DFT results

Within DFT-r2SCAN, La3Rh4In7 (C2/m) is found to have an energy above hull (E_hull) of 58 meV atom⁻¹, an E_coh of 4.27 eV/atom, a density of states at the Fermi level of 0.50 per eV per atom, an unrenormalised electronic heat capacity coefficient of 16.5 mJ/(mol K²) and a density ρ of 8.54 g/cm³.
Within r2SCAN+rVV10, La4ScS7 (Cm) is found to have an energy above hull (E_hull) of 46 meV atom⁻¹, an E_coh of 5.99 eV/atom, a density of states at the Fermi level of 0.14 per eV per atom, an unrenormalised electronic heat capacity coefficient of 4.1 mJ/(mol K²) and a density ρ of 4.59 g/cm³.